DFT results

We ran r2SCAN+U+rVV10 on VF$_{4}$ (space group Cmmm, orthorhombic) and found that its energy above the convex hull is 52 meV per atom and its mass per unit volume is 3.43 g/cm³. Experiment gives VF4 (hexagonal) a density of 3150 kg/m³.
When KMn(CO$_{3}$)F (space group P$\bar{6}$c2, hexagonal) is calculated with r2SCAN+U, the energy above the convex hull is 0.0 meV per atom and the mass per unit volume is 3.00 g/cm³.
When SrCr(PO4)2 (space group P-1) is calculated with r2SCAN+U, the energy above the convex hull is 113 meV per atom and the mass per unit volume is 3.61 g/cm³.
When KSrScCl$_{6}$ (space group P$\bar{3}$1c, trigonal) is calculated with r2SCAN+rVV10, the energy above the convex hull is 33 meV per atom, the E$_{coh}$ is 4.25 eV/atom and the mass per unit volume is 2.36 g/cm³.
When Mg$_{2}$MnTa$_{2}$O$_{8}$ (space group C2/c, monoclinic) is calculated with r2SCAN+U, the energy above the convex hull is 9 meV per atom, the mass per unit volume is 6.64 g/cm³ and the energy of formation including the spin-orbit interaction is -3.025 eV/atom.
We ran DFT-r2SCAN on CsAcPdO$_{3}$ (space group C2/m, monoclinic) and found that its energy above the convex hull is 0.0 meV per atom, its E$_{coh}$ is 4.93 eV/atom, its mass per unit volume is 7.53 g/cm³ and its energy of formation including the spin-orbit interaction is -2.125 eV/atom.
When KOH (space group P2$_{1}$/c, monoclinic) is calculated with DFT-r2SCAN, the energy above the convex hull is 0.0 meV per atom, the E$_{coh}$ is 3.45 eV/atom and the mass per unit volume is 2.29 g/cm³. Measurements on KOH (P21/m) find a cohesive energy of 980.82 kJ/mol (enthalpy of atomisation at 298 K) and a density of 2.06 g/cm³ (298 K).
When Eu$_{2}$BN$_{2}$I (space group P2$_{1}$/m, monoclinic) is calculated with DFT-r2SCAN, the energy above the convex hull is 0.0 meV per atom, the E$_{coh}$ is 5.04 eV/atom, the mass per unit volume is 5.69 g/cm³ and the energy of formation including the spin-orbit interaction is -1.470 eV/atom. When Eu2BN2I (monoclinic) is measured, the density is 5.57 g/cm³ (X-ray density from lattice parameters).
When AgZn$_{2}$WO$_{6}$ (space group P2$_{1}$/c, monoclinic) is calculated with DFT-r2SCAN, the energy above the convex hull is 105 meV per atom, the E$_{coh}$ is 4.62 eV/atom, the mass per unit volume is 7.61 g/cm³ and the energy of formation including the spin-orbit interaction is -1.533 eV/atom.
We ran DFT-r2SCAN on Na$_{2}$U$_{2}$SiO$_{8}$F$_{2}$ (space group I4$_{1}$/amd, tetragonal) and found that its energy above the convex hull is 0.0 meV per atom, its E$_{coh}$ is 5.98 eV/atom, its mass per unit volume is 5.33 g/cm³ and its energy of formation including the spin-orbit interaction is -3.182 eV/atom.
We ran r2SCAN+U on RbBaUI$_{6}$ (space group P$\bar{3}$1c, trigonal) and found that its energy above the convex hull is 33 meV per atom and its mass per unit volume is 4.16 g/cm³.
When BaCe2CoN4 (space group Cmcm) is calculated with DFT-r2SCAN, the energy above the convex hull is 0.0 meV per atom, the E$_{coh}$ is 5.41 eV/atom and the mass per unit volume is 6.89 g/cm³.
We ran r2SCAN+U on HgCoNpO6 (space group P-31c) and found that its energy above the convex hull is 104 meV per atom, its mass per unit volume is 8.58 g/cm³ and its energy of formation including the spin-orbit interaction is -1.757 eV/atom.
We ran DFT-r2SCAN on IrPTe (space group P213) and found that its energy above the convex hull is 7 meV per atom, its E$_{coh}$ is 4.84 eV/atom, its mass per unit volume is 10.45 g/cm³ and its energy of formation including the spin-orbit interaction is -0.563 eV/atom.
We ran DFT-r2SCAN on AgBi$_{4}$F$_{13}$ (space group I$\bar{4}$, tetragonal) and found that its energy above the convex hull is 0.0 meV per atom, its E$_{coh}$ is 3.76 eV/atom, its mass per unit volume is 7.91 g/cm³ and its energy of formation including the spin-orbit interaction is -2.327 eV/atom.
When Na$_{2}$Sn$_{3}$F$_{8}$ (space group P1, triclinic) is calculated with DFT-r2SCAN, the energy above the convex hull is 66 meV per atom, the E$_{coh}$ is 4.01 eV/atom, the mass per unit volume is 4.07 g/cm³ and the energy of formation including the spin-orbit interaction is -2.542 eV/atom.
When Rb3CeBi2S6 (space group C2/m) is calculated with r2SCAN+rVV10, the energy above the convex hull is 0.0 meV per atom, the E$_{coh}$ is 3.87 eV/atom, the mass per unit volume is 4.84 g/cm³ and the energy of formation including the spin-orbit interaction is -1.276 eV/atom.
We ran r2SCAN+rVV10 on CeInTe2 (space group R-3m) and found that its energy above the convex hull is 57 meV per atom, its E$_{coh}$ is 4.14 eV/atom, its mass per unit volume is 5.91 g/cm³ and its energy of formation including the spin-orbit interaction is -1.131 eV/atom.
When CaNiP2O7 (space group P21/c) is calculated with r2SCAN+U, the energy above the convex hull is 27 meV per atom and the mass per unit volume is 3.59 g/cm³.
We ran r2SCAN+rVV10 on RbUH$_{2}$Br$_{8}$ (space group P$\bar{1}$, triclinic) and found that its energy above the convex hull is 22 meV per atom, its E$_{coh}$ is 3.09 eV/atom, its mass per unit volume is 4.03 g/cm³ and its energy of formation including the spin-orbit interaction is -1.156 eV/atom.
When InCrCl$_{2}$F (space group P4/mmm, tetragonal) is calculated with r2SCAN+U, the energy above the convex hull is 23 meV per atom and the mass per unit volume is 4.00 g/cm³.
We ran r2SCAN+rVV10 on C13H15FN2O3 (space group P-1) and found that its energy above the convex hull is 284 meV per atom, its E$_{coh}$ is 4.77 eV/atom and its mass per unit volume is 1.49 g/cm³.
We ran r2SCAN+U on YbFeF$_{6}$ (space group R$\bar{3}$, rhombohedral) and found that its energy above the convex hull is 41 meV per atom, its mass per unit volume is 4.63 g/cm³ and its energy of formation including the spin-orbit interaction is -3.337 eV/atom.
When C$_{12}$H$_{13}$BrO$_{2}$ (space group C2, monoclinic) is calculated with r2SCAN+rVV10, the energy above the convex hull is 172 meV per atom, the E$_{coh}$ is 4.83 eV/atom and the mass per unit volume is 1.68 g/cm³.